Computed values

Calculations on the scheelite-type lutetium orthovanadate(101) surface (4.5 Å film) with AM05 yield a VBM depth below vacuum of 6.84 eV.
With r²SCAN, we obtain for the rhombohedral holmium oxyfluoride(0001) surface (remark: 4f levels left out) a VBM depth below vacuum of 6.78 eV.